Simulation summary

Q: What does r2SCAN meta-GGA give for Li$_2$HgZrF$_8$ (I-4, tetragonal)?
A: The first-neighbor distance r(Li–F) is 1.88 Å, the first-neighbor distance r(Zr–F) is 2.08 Å and the first-neighbor distance r(Hg–F) is 2.33 Å.

Q: What does r2SCAN meta-GGA give for Ca2IrZnN (P4/mmm)?
A: The E$_f$ is -0.62 eV per atom.

Task: estimate the r²SCAN + SOC result for K$_2$PbThTe$_4$ (P2/m, monoclinic).
Answer: E$_g$ (r2SCAN+SOC) 1.44 eV

Q: What does r²SCAN+rVV10 with HSE06 band edges give for N$_\text{O}$ in C$_{16}$H$_6$O$_8$Pb$_2$ (C2/m, monoclinic) (crystallographic position 8j, x/a = 0.2, y/b = 0.19, z/c = 0.79)?
A: The ZPL position for electron capture by a center of charge 0 is 1.81 eV, the relaxation energy E$_{rel}$ (electron capture, initial charge 0) is 1.09 eV, the average phonon energy for electron capture in charge state 0 is 58 meV, the classical barrier height E$_b$ for radiationless electron capture at defect charge 0 is 0.12 eV, the luminescence band maximum for radiative capture of an electron by the defect with charge 0 is 0.72 eV and the photoluminescence linewidth at 300 K for recombination of a conduction-band electron with the defect in charge state 0 is 0.66 eV.

Q: What does RPBE give for KZr12Te16 (P-1)?
A: The nitrogen adsorption energy calculated with the RPBE functional is -2.42 eV.

Q: What does r2SCAN meta-GGA give for TlIO$_3$ (R3m, rhombohedral)?
A: The C11 is 55.7 GPa, the C12 is 24.1 GPa, the C13 is 18.2 GPa, the C33 is 30.1 GPa, the C44 is 16.3 GPa and the C14 is 2.3 GPa.

Task: estimate the r2SCAN meta-GGA result for La$_2$Pt$_2$GeAs (P-6m2, hexagonal).
Answer: As 4p electron count per atom (filled states) 3.7 and DOS-weighted average of E − E$_F$ over occupied As 4p states -3.37 eV

Q: What does r²SCAN+rVV10 give for non-crystalline titanium aluminum tellurium oxide (Te/(Ti+Al+Te) = 0.3, Al/(Ti+Al+Te) = 0.2) (remark: a learned potential made the glass)?
A: The Cahill-Pohl minimum thermal conductivity at 300 K is 0.96 W/mK, the Cahill-Pohl minimum thermal conductivity at high temperature is 1.1 W/mK, the v$_L$ is 5.02 km s⁻¹ and the transverse speed of sound is 2.81 km s⁻¹.

Q: What does r2SCAN meta-GGA give for NbRhPt (Cmcm, orthorhombic)?
A: The absorption cross section per particle volume (C$_{abs}$/V) for a small sphere immersed in water, 400 to 700 nm is 8.8 μm²/μm³ and the absorption cross section per particle volume (C$_{abs}$/V) for a small sphere immersed in water, 700 to 1350 nm is 3.6 μm²/μm³.

Task: estimate the r2SCAN meta-GGA result for LaPu2N4 (Cmc21).
Answer: net magnetization 1.00 μ_B/atom

Task: estimate the r2SCAN meta-GGA result for LuSnSbO$_6$ (P312, trigonal).
Answer: Sn 5p electron count per atom (filled states) 0.9, DOS-weighted average of E − E$_{VBM}$ over occupied Sn 5p states -3.49 eV, Sb 5s electron count per atom (filled states) 0.7, DOS-weighted average of E − E$_{VBM}$ over occupied Sb 5s states -7.50 eV, Sb 5p electron count per atom (filled states) 1.1 and DOS-weighted average of E − E$_{VBM}$ over occupied Sb 5p states -4.17 eV

Q: What does MACE-MPA-0 (machine-learned potential) give for Mg4La2NdPd4 (Immm)?
A: The bulk modulus B$_0$ is 59 GPa.

Task: estimate the r²SCAN + SOC result for n-type carriers in PtSnS$_4$ (P2/m, monoclinic) (remark: The undoped crystal's own electrons and holes change the coefficient by 10 μV/K or more up to 10¹⁸ per cm³ at 900 K, and the second set's often at heavier doping and lower temperature too. Those values hang on the gap, and on giving electrons and holes the same relaxation time. r2SCAN usually makes a gap too narrow. HSE06 gives these bands a gap of 1.82 eV).
Answer: maximum power factor divided by relaxation time at 300 K with a Seebeck coefficient magnitude of at least 100 μV/K 18 ×10¹⁰ W/(m K² s)

Task: estimate the HSE06 hybrid DFT result for Mn$_3$W(PO$_4$)$_6$ (R3, rhombohedral).
Answer: magnitude of the largest Mn magnetic moment within atomic spheres 2.62 μB

Task: estimate the r2SCAN meta-GGA result for Mg$_3$Au$_4$Zn$_2$ (C2/m, monoclinic).
Answer: C44 40.1 GPa, C55 23.7 GPa, C66 57.5 GPa, C15 -3.6 GPa, C25 -12.7 GPa and C35 -15.2 GPa

Q: What does DFT (PBEsol) give for PtPd$_5$As (P4/mmm, tetragonal)?
A: The volume is 15.3 Å³/atom.